GGA-PBE run on spinel Ni3O4 finished: K0 = 186 GPa
r²SCAN run on AuCuAl2 (space group P3m1) finished: mean Fermi velocity ⟨vF⟩ = 8.905 10⁵ m/s, Voigt–Reuss–Hill shear modulus = 28.46 GPa, polycrystalline Young's modulus (Hill) = 79.07 GPa, C11 = 145.8 GPa, C12 = 99.73 GPa, C13 = 92.45 GPa
DFT-LDA run on ZnSnSeTe (space group R3m) (remark: doubtful: the gap is so narrow that the bands may be inverted) finished: hole effective mass mh* harmonically averaged over directions = 0.450 mₑ
r2SCAN+rVV10 run on LiMgSb (space group Pnma) finished: magnetization M = 0.0 μ_B/atom
GGA-PBEsol run on Pb2SSe (space group P3m1) finished: E_f = -0.5 eV per atom
r²SCAN run on Sr3MgTiN4 (space group Pnna) finished: E_f = -1.2 eV per atom
GGA-PBE run on MgPt2Al2 (space group P-3m1), wavelength: 633, thickness: 10 finished: chroma in the L*a*b* color space = 10, solar absorption efficiency of a flat surface = 40 %, daylight transmittance at a film thickness of 10 nm = 33 %, energy width of the hyperbolic regime = 0.00 eV, difference in reflectivity between polarization directions at a wavelength of 633 nm = 6 points
r²SCAN run on Na3AgCdOF4 (space group P4mm) finished: volume = 13 Å3/atom
MS2 run on cubic titanium hydride finished: DOS near EF (about ±0.2 eV) = 0.539 states/eV per atom, mean Fermi velocity ⟨vF⟩ = 2.030 10⁵ m/s
r2SCAN+rVV10 run on TaNCl2 (space group Imm2) finished: E_f = -1.1 eV per atom
SCAN run on lutetium hexaboride (space group Pm-3m) finished: DOS near EF (about ±0.4 eV) = 0.114 states/eV per atom
GGA-PBE run on YRh4Si2 (space group P42/mnm) finished: calculated density = 8.44 g cm⁻³, energy relative to competing phases = 65 meV per atom, cohesive energy = 6.06 eV per atom, Fermi-level density of states = 0.51 per eV per atom